C12H11N5O6S in P-1; r2SCAN+rVV10; mean electron mass: 7.30 m_e
HfZr2Cu in Cmcm; DFT-r2SCAN; bulk modulus: 109 GPa
nickel trialuminide in P4_2/n; DFT-r2SCAN; plasma frequency: 4.08 eV; rms Fermi velocity: 5.06 ×10⁵ m/s; resistivity times mean free path: 16.4 ×10⁻¹⁶ Ω m²; lowest plasma frequency: 3.78 eV; highest plasma frequency: 4.22 eV; resistivity times mean free path along best axis: 15.4 ×10⁻¹⁶ Ω m²
Tl2HfBr4Cl2 in C2/m; r2SCAN+rVV10; energy above hull: 0.0 meV/atom; cohesive energy: 3.74 eV/atom; density: 6.05 g/cm³; formation energy with spin-orbit coupling: -1.476 eV/atom
Mg2Ti5N7 in C2/m; DFT-r2SCAN; computed band gap: 0.0 eV
VRu3Ge2 in P-3m1, double counting: fixed, bands: r2scan, kelvin: 600; r2SCAN+DMFT at 600 K with a fixed double counting, paramagnetic; paramagnet's gap by DMFT: 0.0 eV; paramagnet's largest lasting local moment along one axis by DMFT: 0.77 μB; largest instantaneous local moment along one axis by DMFT: 1.87 μB
LiMgPSe4 in I-4; r2SCAN+rVV10; hole mass (in the ab plane): 1.2 m_e; hole mass (along c): 1.4 m_e
GaAl2N3 in Cc, N monovacancy (V_N), site 4a at 0.37 0.41 0.12, in the growth that favours it most; r2SCAN with HSE06 band edges; formation energy with Fermi level in mid gap: 2.43 eV
SrMg3Al2 in C2/m; DFT-r2SCAN; states at the Fermi level per eV per atom of its element (Sr 4d): 0.43; states at the Fermi level per eV per atom of its element (Al 3p): 0.69
rhombohedral aluminum carbide; DFT-r2SCAN; net moment: 0.0 μB/atom
Ra3SiO5 in I4/mcm; G0W0@r2SCAN (with r2SCAN's spin-orbit coupling added); computed least direct gap by G0W0 with spin-orbit coupling: 5.16 eV; computed excess of the least direct gap over the band gap by G0W0 with spin-orbit coupling: 0.00 eV
BiSe2(100) [C2/m] grown on BaWO4(001) [I4_1/a]; r2SCAN+rVV10; work of separation: 0.396 J/m²; shortest distance across: 2.46 Å; interface dipole: 0.696 eV
Sn3Pb3S2Se4 in C2, +0.5% biaxial strain in the (010) plane; DFT-HSE06; computed band gap: 0.3 eV
Cu2HgSiTeS3 in Cm, La atom occupying a Hg lattice site (La_Hg); DD-RSH-CAM; transition level above valence band (+1/0): 1.44 eV; transition level below conduction band (+1/0): 0.01 eV
PbSe2 in P63mc; HSE06+D3; volume: 25 Å³/atom
RbPd2Se3 in R-3m; r2SCAN+rVV10; energy above hull: 0.0 meV/atom; cohesive energy: 3.66 eV/atom; density: 5.72 g/cm³